DFT results

Within r²SCAN, Ru₂Si (Pnma, no. 62) is found to have a volume of the conventional unit cell (12 atoms) of 155.8 Å³.
Within r²SCAN, BaCa (P4/nmm) is found to have a unit cell volume of 214.5 Å³, a number of atoms in the cell of 4 and a volume per atom of 53.63 Å³.